Calculated properties

We ran r²SCAN on Ti<sub>6</sub>C<sub>4</sub>Sb (#63) and found that its unscreened plasma frequency is 2.62 eV, its √⟨v_F²⟩ is 3.45 ×10⁵ m/s, its bulk resistivity × electron mean free path is 25.8 ×10⁻¹⁶ Ω m², its minimum plasma frequency is 1.97 eV, its maximum plasma frequency is 3.30 eV and its resistivity × MFP along the best axis is 16.0 ×10⁻¹⁶ Ω m².